TiTe₂S in P2₁/m
functional: HSE06+D3(BJ)
conventional cell volume: 171.3 Å³
number of formula units Z: 2
volume per atom: 21.41 Å³

ZrCoZn in P2₁/m
functional: PET-OMat-S (machine-learned potential)
cell volume: 92.66 Å³
number of formula units Z: 2

LiFeF6 in R-3
functional: LDA+U
remark: doubtful: it relaxed to a cell whose proportions differ from the given one's by over 8%
cell volume V (hexagonal axes, 24 atoms): 233.0 Å³

Ta₂W₂S₃Se₅ in Cm
functional: rev-vdW-DF2
conventional cell volume: 488.5 Å³
number of formula units Z: 2

Ca₂Ti₃O₈ in C2/m
functional: r2SCAN
unit-cell volume (26 atoms): 319.3 Å³

VRh in P4/mmm
functional: LDA
unit-cell volume (2 atoms): 25.74 Å³
volume per atom: 12.87 Å³

LaI3 in Cmcm
functional: r²SCAN+D4
unit cell volume: 640.0 Å³
number of formula units Z: 4

ScRu₃B₂ in P6/mmm
functional: PBEsol
conventional cell volume: 74.23 Å³
number of formula units Z: 1
volume per atom: 12.37 Å³

Ni3Sn in P63/mmc
functional: SevenNet-l3i5 (machine-learned potential)
conventional cell volume: 103.4 Å³
number of formula units Z: 2

imiterite (Ag2HgS2) in P21/c
functional: PBE
conventional cell volume: 213.1 Å³
number of formula units Z: 2

CoPdNi2Si8 in Cm
functional: MACE-MPA-0 (machine-learned potential)
unit cell volume (Z = 2): 335.8 Å³

HgPbF₆ in R3̄
functional: PBEsol
volume of the unit cell (hexagonal axes): 400.3 Å³
number of formula units Z: 3

Au₄CuSi in P4/mmm
functional: PBEsol
unit cell volume: 103.5 Å³
number of formula units Z: 1

VCr₂B₂ in Pmma
functional: r2SCAN
volume of the unit cell: 93.90 Å³
number of formula units Z: 2

Zr₃AlSe in Cmcm
functional: HSE06
unit cell volume: 425.3 Å³
number of formula units Z: 4

Mg3La4Sn in R-3m
functional: MS-PBEl
conventional cell volume (hexagonal axes, 24 atoms): 742.5 Å³
volume per atom: 30.94 Å³